Computed values

Hf1 S6 Sn1 Zr1 in R3, rhombohedral was studied in r2SCAN+D3(BJ), where its unit cell volume (hexagonal axes, Z = 3) equals 619.1 Å³. Al1 Ga2 Sb3 in P3m1, trigonal was studied in r²SCAN, where its unit cell volume equals 174.5 Å³ and its number of atoms in the cell equals 6.